First-principles data

formula  space group  theory  result
Heusler Fe₂TiSn  Fm-3m, cubic  DFT (r2SCAN)  wavenumber of the most intense Raman band 215 1/cm
BiAlO₃  Pmc2₁, orthorhombic  DFT (r2SCAN)  wavenumber of the most intense Raman band 224 1/cm; percentage contribution of the strongest mode to the total integrated Raman intensity 22; Raman scattering efficiency S of the strongest mode 290 ×10⁻⁹ per cm per sr; spectrally integrated Raman efficiency (all bands) 1300 ×10⁻⁹ per cm per sr; mean ε_∞ 5.07
Mg₂ZnP₂  P3m1, trigonal  DFT (r2SCAN)  wavenumber of the most intense Raman band 279 1/cm; percentage contribution of the strongest mode to the total integrated Raman intensity 62; Raman scattering efficiency S of the strongest mode 2400 ×10⁻⁹ per cm per sr; spectrally integrated Raman efficiency (all bands) 3800 ×10⁻⁹ per cm per sr; mean ε_∞ 9.30
Sr₃Lu₄O₉  R3, rhombohedral  DFT (r2SCAN)  wavenumber of the most intense Raman band 367 1/cm; percentage contribution of the strongest mode to the total integrated Raman intensity 15; Raman scattering efficiency S of the strongest mode 22 ×10⁻⁹ per cm per sr; spectrally integrated Raman efficiency (all bands) 150 ×10⁻⁹ per cm per sr; mean ε_∞ 3.73
YBiMg₂O₆  R3, rhombohedral  DFT (r2SCAN)  wavenumber of the most intense Raman band 621 1/cm; percentage contribution of the strongest mode to the total integrated Raman intensity 44; Raman scattering efficiency S of the strongest mode 890 ×10⁻⁹ per cm per sr; spectrally integrated Raman efficiency (all bands) 2000 ×10⁻⁹ per cm per sr; mean ε_∞ 4.19
MgZn₂Se₃  Cc, monoclinic  DFT (r2SCAN)  wavenumber of the most intense Raman band 82 1/cm; percentage contribution of the strongest mode to the total integrated Raman intensity 18; Raman scattering efficiency S of the strongest mode 18 ×10⁻⁹ per cm per sr; spectrally integrated Raman efficiency (all bands) 96 ×10⁻⁹ per cm per sr; mean ε_∞ 5.56
ordered Mg₀.₅Cd₀.₅Se  P-4m2, tetragonal  r2SCAN+rVV10 and r2SCAN  wavenumber of the most intense Raman band 59 1/cm; percentage contribution of the strongest mode to the total integrated Raman intensity 88; Raman scattering efficiency S of the strongest mode 520 ×10⁻⁹ per cm per sr; spectrally integrated Raman efficiency (all bands) 590 ×10⁻⁹ per cm per sr; mean ε_∞ 5.18
BaZn₃ScGaO₇  P6₃mc, hexagonal  DFT (r2SCAN)  wavenumber of the most intense Raman band 659 1/cm; percentage contribution of the strongest mode to the total integrated Raman intensity 20; Raman scattering efficiency S of the strongest mode 36 ×10⁻⁹ per cm per sr; spectrally integrated Raman efficiency (all bands) 180 ×10⁻⁹ per cm per sr; mean ε_∞ 3.93
ZrGeO4  I41/amd  DFT (r2SCAN)  wavenumber of the most intense Raman band 379 1/cm; percentage contribution of the strongest mode to the total integrated Raman intensity 26; Raman scattering efficiency S of the strongest mode 160 ×10⁻⁹ per cm per sr; spectrally integrated Raman efficiency (all bands) 610 ×10⁻⁹ per cm per sr; mean ε_∞ 4.16
PbFCl-type praseodymium oxychloride  -  DFT (r2SCAN)  wavenumber of the most intense Raman band 471 1/cm; percentage contribution of the strongest mode to the total integrated Raman intensity 34; Raman scattering efficiency S of the strongest mode 140 ×10⁻⁹ per cm per sr; spectrally integrated Raman efficiency (all bands) 400 ×10⁻⁹ per cm per sr; mean ε_∞ 4.06
melilite-type Ba₂MgGe₂O₇  -  DFT (r2SCAN)  wavenumber of the most intense Raman band 765 1/cm; percentage contribution of the strongest mode to the total integrated Raman intensity 32; Raman scattering efficiency S of the strongest mode 69 ×10⁻⁹ per cm per sr; spectrally integrated Raman efficiency (all bands) 220 ×10⁻⁹ per cm per sr; mean ε_∞ 2.99
La₂CrO₆  C2/c, monoclinic  DFT (r2SCAN)  wavenumber of the most intense Raman band 922 1/cm; percentage contribution of the strongest mode to the total integrated Raman intensity 39; Raman scattering efficiency S of the strongest mode 1500 ×10⁻⁹ per cm per sr; spectrally integrated Raman efficiency (all bands) 3800 ×10⁻⁹ per cm per sr; mean ε_∞ 4.56